Simulation summary

At the r²SCAN level, calcium titanium trioxide (space group P4mm, tetragonal) shows a cell volume V (Z = 1) of 58.70 Å³ and a volume per atom of 11.74 Å³.
At the r²SCAN level, La3In2Al (space group P-3m1) shows a unit cell volume of 179.9 Å³ and a number of atoms in the cell of 6.
At the r²SCAN level, Hf₄CO (space group P2₁/c, monoclinic) shows a conventional cell volume (Z = 2) of 188.5 Å³ and a volume per atom of 15.71 Å³.
According to r2SCAN+rVV10, elemental selenium (space group P3₁21, trigonal) has a unit-cell volume of 80.69 Å³ and a number of atoms in the cell of 3.
At the GFN1-xTB (tight binding) level, AgCuI2 (space group R-3m) shows a cell volume (hexagonal axes) of 318.3 Å³ and a number of formula units Z of 3.
At the r2SCAN+rVV10 level, Pb₂TeBr₂ (space group R3̄m, rhombohedral) shows a volume of the unit cell (hexagonal axes, 15 atoms) of 522.1 Å³.
According to GGA-PBEsol, HfRu₂Ge (space group Fm3̄m, cubic) has a conventional cell volume of 236.9 Å³, a number of atoms in the cell of 16 and a volume per atom of 14.81 Å³.
According to rev-vdW-DF2, carbon monoxide (space group Pnma, orthorhombic) has a unit-cell volume of 167.2 Å³ and a number of formula units Z of 4.